compound	space group	case	theory	remark	total (electronic + ionic) dielectric constant
monoclinic Ca2HfWO6	P21/c	-	r²SCAN+U and HSE06	-	21.1
MgZn5S6	C222	-	PBEsol	-	8.6
cubic ordered Zr0.75Ti0.25O2	P-43m	+1.6% equibiaxial strain in (001), other strain components zero	PBEsol	-	33.0
rhombohedral CdTlP3O6	R3	-	r2SCAN	-	8.3
triclinic MnIn2F6	P-1	-	r²SCAN+U and HSE06	-	13.2
monoclinic BaIn2As2	P2/m	-	r²SCAN and r²SCAN+rVV10	-	19.1
cubic Sr6HfO8	Fm-3m	-	r2SCAN	-	13.4
AlSiTe3	P-31m	-	r²SCAN and r²SCAN+rVV10	-	13.3
Ga2PAs	Cm	+1% biaxial strain in the (010) plane	PBEsol	doubtful	14.4
alpha-lanthanum disulfide	P21/c	-	r2SCAN	-	19.0
triclinic Na2YCuI5Br	P1	-	PBEsol	-	7.2
monoclinic Bi3TiSbO9	P21	-	r2SCAN	-	50.6